DFT results

1. ZrGe2O6 in Cm: rigid-ion Morse (force field) (remark: doubtful) unit cell volume 197.0 Å³, number of atoms in the cell 18, volume per atom 10.95 Å³
2. triclinic (P4S4)(NH3)2 in P1: r²SCAN+D4 conventional cell volume 265.6 Å³, number of atoms in the cell 16